Calculated properties

At the HSE06 with spin–orbit coupling level, n-type conduction in orthorhombic LaTe2 (Pma2) shows a Seebeck coefficient at 900 K (doping 1e+18 per cm³) of 93 μV/K, a Seebeck coefficient at 900 K (doping 1e+19 per cm³) of 90 μV/K, a Seebeck coefficient at 900 K (doping 1e+20 per cm³) of 46 μV/K and a Seebeck coefficient at 900 K (doping 1e+21 per cm³) of -81 μV/K.